DFT results

At the r2SCAN+U shifted to the HSE06 gap level, NiLi₆Br₈ in Fm3̄m shows a direct absorption edge (α = 10 μm⁻¹) of 4.21 eV, a direct-transition absorption coefficient α(589 nm) of 0.00 per μm and a maximum theoretical PV efficiency for a 0.5-micrometer-thick absorber (direct absorption only) of 0.1 %.